Crystal & Space group & Method & Remark & Result \\
\hline
WNiRh & Imm2 & DFT-r2SCAN & - & λ at the reflectance dip 420 nm; dip reflectance 59 % \\
C$_{16}$H$_{38}$Br$_{2}$N$_{2}$O$_{2}$ & P$\bar{1}$ & r²SCAN+rVV10 & - & energy above the convex hull 90 meV atom⁻¹; cohesive energy 4.12 eV per atom; volumetric mass density 1.51 g/cm^3 \\
MnSe$_{2}$O$_{5}$ & Pbcn & r²SCAN+U & - & maximum phonon wavenumber 895 cm-1; average phonon frequency 340 cm-1; Debye temperature Θ$_{D}$ based on the mean phonon frequency ⟨ω⟩ 653 K; maximum phonon gap 132 cm-1; zero-point vibrational energy (ZPVE) 63.3 meV atom⁻¹; c$_{V}$(298 K) 0.529 kJ/(kg K) \\
Ba$_{3}$Ru$_{2}$O$_{7}$ & I4/mmm & DFT-r2SCAN & the crystal is unstable & energy required to liberate one O$_{2}$ molecule 4.37 eV per molecule \\